DFT results

the interface of Sn$_{0.09375}$Si$_{0.90625}$ with Ge$_{0.1875}$Si$_{0.8125}$, pseudomorphic on Si$_{0.5}$Ge$_{0.5}$(001) was studied in HSE06 + spin-orbit coupling, where its band offset CBM(Si$_{0.8125}$Ge$_{0.1875}$) − CBM(Si$_{0.90625}$Sn$_{0.09375}$) equals -0.048 eV, its band offset VBM(Si$_{0.90625}$Sn$_{0.09375}$) − VBM(Si$_{0.8125}$Ge$_{0.1875}$) equals 0.058 eV, its calculated E$_g$(Sn0.09375Si0.90625) equals 0.839 eV and its calculated E$_g$(Ge0.1875Si0.8125) equals 0.849 eV.